crystal & symmetry & functional & result \\
\hline
ZnS (110) [F-43m] grown on Dy2O3 (110) [Ia-3] & - & r2SCAN+rVV10 & work of separation W_sep 1.48 J/m^2; shortest distance across the interface 1.94 Å; interface dipole 2.62 eV \\
cubic AuLuNi4 & F-43m, No. 216 & PBEsol & lowest optical phonon frequency at Γ (imaginary shown as negative) 110.5 cm-1 \\